Simulation summary

Cs3Sb2I9 (space group #164), geometry from r2SCAN plus rVV10 nonlocal correlation
functional: G₀W₀@HSE06
calculated smallest direct gap: 2.52 eV

CsSbTe2 (space group #166)
functional: r2SCAN+rVV10
calculated smallest direct gap: 1.41 eV